MgNi2Al in P4/mmm by LDA => cell volume 48.97 Å³, number of formula units Z 1
hexagonal Mn3Pb in #194 by HSE06 => cell volume 158.0 Å³, number of atoms in the cell 8, volume per atom 19.74 Å³
tetragonal Nb2Rh2BiSb in #115 by PET-OMat-S (machine-learned potential) => cell volume (6 atoms) 124.9 Å³, volume per atom 20.81 Å³
rhombohedral CsRbAl2F8 in #148 by r²SCAN => cell volume (hexagonal axes) 693.4 Å³, number of formula units Z 3
tetragonal FePdPt2 in #139 by EAM (force field) => cell volume (8 atoms) 110.8 Å³, volume per atom 13.85 Å³
tetragonal Ta8Mn in #139 by r²SCAN => cell volume 314.8 Å³, number of formula units Z 2, volume per atom 17.49 Å³
orthorhombic ordered Sr0.5Ca0.5H2 in #26 by PBEsol => cell volume (12 atoms) 153.8 Å³
CaHgZn2Te4 in I-4 by rev-vdW-DF2 => cell volume (16 atoms) 552.5 Å³
ZnSe in P42/mnm by PBEsol => cell volume 188.3 Å³, number of atoms in the cell 8, volume per atom 23.54 Å³
orthorhombic Mg2Ti3 in #63 by r²SCAN => cell volume 3082 Å³, number of atoms in the cell 160, volume per atom 19.26 Å³
β-mercury(II) sulfide in #216 by r²SCAN => cell volume 208.3 Å³, number of atoms in the cell 8, volume per atom 26.04 Å³
orthorhombic La4O4TeS in #65 by SevenNet-0 (machine-learned potential) => cell volume 426.6 Å³, number of atoms in the cell 20
monoclinic TlCu2BrCl2 in #11 by r²SCAN+rVV10 => cell volume (Z = 2) 277.7 Å³
PtCoNi2Ge2 in P4mm by HSE06 => cell volume (6 atoms) 75.94 Å³
orthorhombic V2O3(OH) in #26 by r²SCAN+U => cell volume (Z = 2) 135.7 Å³
monoclinic Cs2SrZn2Se4 in #12 by PET-OMAD-S+D3(BJ) (machine-learned potential) => cell volume 507.8 Å³, number of formula units Z 2